monoclinic AlGaB3N2P3 (Cm) was studied in LDA, where its unit cell volume (Z = 2) equals 235.1 Å³ and its volume per atom equals 11.76 Å³.

orthorhombic WB4 (Immm) was studied in r2SCAN, where its unit cell volume equals 85.39 Å³ and its number of atoms in the cell equals 10.

Zr3Si2 (P4/mbm) was studied in r2SCAN, where its unit-cell volume (10 atoms) equals 187.1 Å³.

Within PBE+U, monoclinic Cs3RbCo2O5 (C2/c) is found to have a cell volume of 987.4 Å³ and a number of formula units Z of 4.

Within r2SCAN, CaBeBCN (Fmmm) is found to have a volume of the conventional unit cell (Z = 8) of 424.8 Å³.

trigonal MoWSe2Te2 (P3m1) was studied in rev-vdW-DF2, where its cell volume V equals 137.6 Å³ and its number of formula units Z equals 1.

tetragonal AgCo7 (P4/mmm) was studied in SevenNet-l3i5 (machine-learned potential), where its volume of the conventional unit cell (8 atoms) equals 94.32 Å³.

rhombohedral In2Ga5P7 (R3m) was studied in PBEsol, where its conventional cell volume (hexagonal axes, 42 atoms) equals 906.2 Å³ and its volume per atom equals 21.58 Å³.